Calculated properties

r2SCAN run on Cu2HgSnSe3S (Cm), elements: Cu and Sn finished: lowest E_f(Cu_Sn + Sn_Cu) = 1.41 eV